Calculated properties

[HSE12s] rhombohedral Sr-Au-Al compound SrAu2Al [R-3m]: density of states N(E) averaged over approximately EF ± 0.2 eV = 0.391 states/eV per atom, average Fermi velocity = 8.679 10⁵ m/s